L12 TiCo3, Pt_Co, 1 out of 24 by PBEsol+DMFT (remark: doubtful: differences from other cells or methods may come from unequal k-meshes, smearings or other settings) => max. instantaneous d moment 1.615 μ_B